Calculated properties

formula; space group; functional; remark; result; observed
amorphous Zr–Hf–Mg–O (23.2 at.% Zr, 6.3 at.% Hf, 5.6 at.% Mg and 64.8 at.% O); -; r2SCAN; a learned potential made the glass; static dielectric constant 20.804; -
RbLa2Br6; C2/m; HSE06; -; computed least direct gap 0.91 eV; -
MgTi2Pt3; Cmmm; r2SCAN; -; energy of formation -0.95 eV/atom; -
CuZr2Sb3; P-4m2; PBEsol; -; density of states within about 0.2 eV of the Fermi level 0.586 states/eV per atom; -
Ti2Mn2NiRuAl2; P-4m2; r2SCAN; -; net moment 0.47 μB/atom; -
cubic HfO2(111)/CaFe2O4-type SrY2O4(100) interface; -; r2SCAN+rVV10 with HSE06 band edges; -; "valence offset (film less substrate) -1.04 eV; conduction offset (film less substrate) -0.91 eV"; -
Sr3CuMnO6; C2/c; r2SCAN+U; -; "nearest neighbours (Mn–O) 1.91 Å; nearest neighbours (Cu–O) 1.99 Å; nearest neighbours (Sr–O) 2.45 Å"; -
Ti3SnC2 MAX phase; P63/mmc; r2SCAN; -; "density 5.97 g/cm³; energy above competing phases -16 meV/atom; cohesive energy 6.32 eV/atom; states at Fermi level 0.33 per eV per atom"; density 5.95 g/cm³ (theoretical density from lattice parameters)